Calculated properties

Formula; Space group; Functional; Remark; Result
Ni3AuC; Pm-3m, cubic; r²SCAN; -; "elastic tensor component C11 350 GPa; elastic tensor component C12 158 GPa; elastic tensor component C44 59.1 GPa"
Mg2AgAl; Cmcm, orthorhombic; r²SCAN; elastically unstable; "elastic tensor component C11 112 GPa; elastic tensor component C12 39.8 GPa; elastic tensor component C13 34.8 GPa; elastic tensor component C22 129 GPa; elastic tensor component C23 27.7 GPa; elastic tensor component C33 131 GPa"